First-principles data

formula	symmetry	theory	result
tetragonal ScTi2ZnN	P4/mmm	DFT-r2SCAN	interband ε2 at 3 eV 14; interband ε2 at 5 eV 7.7
Y3Pt2Zn4	C2/m	DFT-r2SCAN	interband ε2 at 0.5 eV 88; interband ε2 at 0.75 eV 58; interband ε2 at 1 eV 39; interband ε2 at 1.25 eV 25; interband ε2 at 1.5 eV 20; interband ε2 at 2 eV 11
trigonal LaCeCu2Ge2	P-3m1	DFT-r2SCAN	interband ε2 at 0.5 eV 8.4; interband ε2 at 0.75 eV 12; interband ε2 at 1 eV 31; interband ε2 at 1.25 eV 32; interband ε2 at 1.5 eV 23; interband ε2 at 2 eV 15
tetragonal ZrFePd6	P4/mmm	DFT-r2SCAN	interband ε2 at 3 eV 19; interband ε2 at 5 eV 7.1
monoclinic K2Ag2TeSe4	C2/m	r2SCAN+rVV10	interband ε2 at 3 eV 9.9; interband ε2 at 5 eV 6.3
orthorhombic V2C	Pnma	DFT-r2SCAN	interband ε2 at 3 eV 21; interband ε2 at 5 eV 8.9
tetragonal Sc4CoAu3	P4/mmm	DFT-r2SCAN	interband ε2 at 0.5 eV 49; interband ε2 at 0.75 eV 27; interband ε2 at 1 eV 16; interband ε2 at 1.25 eV 8.4; interband ε2 at 1.5 eV 9.3; interband ε2 at 2 eV 8.7
orthorhombic BaMg2Ni	Cmcm	DFT-r2SCAN	interband ε2 at 0.5 eV 60; interband ε2 at 0.75 eV 43; interband ε2 at 1 eV 27; interband ε2 at 1.25 eV 23; interband ε2 at 1.5 eV 17; interband ε2 at 2 eV 15